PET-OMat-S (machine-learned potential) gives LaPrMo4Si4C2 (I4/mmm) a cell volume V (24 atoms) of 392.4 Å³.
PBEsol predicts that Bi2O2Se (bismuth oxyselenide) (I4/mmm, No. 139) has a unit cell volume (10 atoms) of 182.4 Å³.
MACE-MPA-0 (machine-learned potential) predicts that Ti3Co3SiGe2 (P-6) has a unit cell volume (9 atoms) of 121.9 Å³ and a volume per atom of 13.54 Å³.
HSE06 predicts that famatinite-type Cu3SbSe4 has a cell volume V (Z = 2) of 367.0 Å³.
r²SCAN predicts that MnLiNaSe2 (P3m1, No. 156) has a unit cell volume of 108.7 Å³, a number of atoms in the cell of 5 and a volume per atom of 21.73 Å³.
PBEsol predicts that MoGeSi (I4mm) has a cell volume (Z = 2) of 84.36 Å³.
CHGNet 0.3.0 (machine-learned potential) predicts that GaTiSi (Cmcm, No. 63) has a unit-cell volume (Z = 4) of 183.7 Å³.
PET-OMAD-S (machine-learned potential) gives MgReSbBi (I4/mmm, No. 139) a unit cell volume of 350.7 Å³ and a number of formula units Z of 4.
PET-OMat-S (machine-learned potential) gives Co3NbC4 (Pm-3m, No. 221) a volume of the conventional unit cell of 73.06 Å³, a number of formula units Z of 1 and a volume per atom of 9.133 Å³.
SOGGA gives hcp elemental cadmium a unit cell volume of 41.34 Å³, a number of atoms in the cell of 2 and a volume per atom of 20.67 Å³.
r²SCAN gives AlMnSi2 (Cmcm, No. 63) a volume of the conventional unit cell (Z = 4) of 205.1 Å³.
r²SCAN predicts that GaHgF4 (P-1, No. 2) has a unit cell volume of 373.7 Å³, a number of formula units Z of 4 and a volume per atom of 15.57 Å³.